{"compound": "cubic K2AgInF6", "space_group": "Fm-3m", "method": "DFT-PBEsol", "unit cell volume [Å³]": 690.8, "number of atoms in the cell": 40, "volume per atom [Å³]": 17.27}
{"compound": "tetragonal Y2PtH4", "space_group": "I4/mmm", "method": "DFT-r2SCAN", "unit cell volume (14 atoms) [Å³]": 164.1, "volume per atom [Å³]": 11.72}
{"compound": "monoclinic SrCe(PO4)2", "space_group": "C2/m", "method": "DFT-r2SCAN", "unit-cell volume (24 atoms) [Å³]": 350.4}
{"compound": "tetragonal silver(I) perrhenate", "space_group": "I4_1/a", "method": "SevenNet-l3i5 (machine-learned potential)", "unit cell volume [Å³]": 363.5, "number of atoms in the cell": 24}
{"compound": "tetragonal Ti4Co5Ni", "space_group": "P4/mmm", "method": "PET-OMat-S (machine-learned potential)", "conventional cell volume [Å³]": 126.9, "number of formula units Z": 1}
{"compound": "tetragonal Ti4Zr", "space_group": "I4/m", "method": "HISS", "unit-cell volume [Å³]": 185.1, "number of formula units Z": 2}
{"compound": "KAgAu2S2", "space_group": "P-3m1", "method": "DFT-r2SCAN", "volume of the conventional unit cell (Z = 3) [Å³]": 486.4}
{"compound": "cubic TaCr2", "space_group": "Fd-3m", "method": "DFT-r2SCAN", "unit cell volume (Z = 8) [Å³]": 327.6, "volume per atom [Å³]": 13.65}
{"compound": "monoclinic CuInSeS", "space_group": "Cc", "method": "DFT-r2SCAN", "volume of the conventional unit cell [Å³]": 365.1, "number of formula units Z": 4}
{"compound": "trigonal AgNi2Al", "space_group": "P3m1", "method": "MACE-MPA-0 (machine-learned potential)", "cell volume V (4 atoms) [Å³]": 54.60}
{"compound": "orthorhombic Ca2Al2In", "space_group": "Immm", "method": "DFT-HSE06", "unit cell volume [Å³]": 262.2, "number of atoms in the cell": 10, "volume per atom [Å³]": 26.22}
{"compound": "CaIn2O4", "space_group": "Cmcm", "method": "DFT (LDA)", "volume of the conventional unit cell [Å³]": 346.0, "number of formula units Z": 4}